First-principles data

Co$_{3}$Mn (space group Fm$\bar{3}$m) was studied in DFT (r2SCAN), where its imaginary part of the interband dielectric function at 3 eV equals 11 and its imaginary part of the interband dielectric function at 5 eV equals 6.9.